When monoclinic Ba6AsSe2I3 [C2/m] is calculated with r²SCAN+rVV10, the zz component of the As electric-field-gradient tensor in its principal axis system is 1.96 ×10²¹ V/m², the η of the EFG at As is 0.02, the size of the As NMR quadrupolar coupling CQ is 14.7 MHz, the highest NQR transition frequency for As is 7.37 MHz, the zz component of the Se electric-field-gradient tensor in its principal axis system is 1.66 ×10²¹ V/m² and the η of the EFG at Se is 0.05.
When stannite-type Ag2FeSnS4 is calculated with r2SCAN, the zz component of the S electric-field-gradient tensor in its principal axis system is 11.4 ×10²¹ V/m², the η of the EFG at S is 0.29, the size of the S NMR quadrupolar coupling CQ is 19.1 MHz and the highest NQR transition frequency for S is 9.69 MHz.
We ran r2SCAN on orthorhombic Fr2RbSiF7 [Cmmm] and found that its zz component of the Rb electric-field-gradient tensor in its principal axis system is 1.15 ×10²¹ V/m², its η of the EFG at Rb is 0.39, its size of the Rb NMR quadrupolar coupling CQ is 3.72 MHz and its highest NQR transition frequency for Rb is 1.91 MHz.
When FeNi4Rh [P6/mmm] is calculated with r2SCAN, the zz component of the Fe electric-field-gradient tensor in its principal axis system is -3.78 ×10²¹ V/m², the η of the EFG at Fe is 0.00, the zz component of the Ni electric-field-gradient tensor in its principal axis system is -2.07 ×10²¹ V/m², the η of the EFG at Ni is 0.00, the size of the Ni NMR quadrupolar coupling CQ is 8.11 MHz and the highest NQR transition frequency for Ni is 4.05 MHz.
When orthorhombic MgWB4 [Immm] is calculated with r2SCAN, the zz component of the Mg electric-field-gradient tensor in its principal axis system is 0.65 ×10²¹ V/m², the η of the EFG at Mg is 0.88, the size of the Mg NMR quadrupolar coupling CQ is 3.15 MHz, the highest NQR transition frequency for Mg is 0.849 MHz, the zz component of the W electric-field-gradient tensor in its principal axis system is 6.35 ×10²¹ V/m² and the η of the EFG at W is 0.87.
We ran r2SCAN on Y2PdGe2 [C2/m] and found that its zz component of the Pd electric-field-gradient tensor in its principal axis system is 5.74 ×10²¹ V/m², its η of the EFG at Pd is 0.12, its size of the Pd NMR quadrupolar coupling CQ is 91.6 MHz and its highest NQR transition frequency for Pd is 27.4 MHz.
When orthorhombic BaPdSi2 [Pmmn] is calculated with r2SCAN, the zz component of the Ba electric-field-gradient tensor in its principal axis system is -4.99 ×10²¹ V/m², the η of the EFG at Ba is 0.78, the size of the Ba NMR quadrupolar coupling CQ is 28.5 MHz, the highest NQR transition frequency for Ba is 15.6 MHz, the zz component of the Pd electric-field-gradient tensor in its principal axis system is 4.54 ×10²¹ V/m² and the η of the EFG at Pd is 0.43.
When tetragonal Y2RuCu [P4/mmm] is calculated with r2SCAN, the zz component of the Y electric-field-gradient tensor in its principal axis system is 0.29 ×10²¹ V/m², the η of the EFG at Y is 0.00, the zz component of the Ru electric-field-gradient tensor in its principal axis system is 4.42 ×10²¹ V/m², the η of the EFG at Ru is 0.00, the size of the Ru NMR quadrupolar coupling CQ is 49.1 MHz and the highest NQR transition frequency for Ru is 14.7 MHz.
We ran r2SCAN on LaMg3Ag2 [P6/mmm] and found that its zz component of the Ag electric-field-gradient tensor in its principal axis system is 4.84 ×10²¹ V/m² and its η of the EFG at Ag is 0.72.
When orthorhombic Ca3Fe2Sn7 [Cmmm] is calculated with r2SCAN, the zz component of the Fe electric-field-gradient tensor in its principal axis system is 2.53 ×10²¹ V/m² and the η of the EFG at Fe is 0.20.
When MgHPO3·6H2O [R3] is calculated with r²SCAN+rVV10, the zz component of the Mg electric-field-gradient tensor in its principal axis system is 0.00 ×10²¹ V/m², the zz component of the P electric-field-gradient tensor in its principal axis system is -2.06 ×10²¹ V/m² and the η of the EFG at P is 0.00.
When Ca3Ag3Sb2As [P-62m] is calculated with r2SCAN, the zz component of the Sb electric-field-gradient tensor in its principal axis system is -17.4 ×10²¹ V/m², the η of the EFG at Sb is 0.00, the size of the Sb NMR quadrupolar coupling CQ is 229 MHz, the highest NQR transition frequency for Sb is 68.6 MHz, the zz component of the As electric-field-gradient tensor in its principal axis system is 14.6 ×10²¹ V/m² and the η of the EFG at As is 0.00.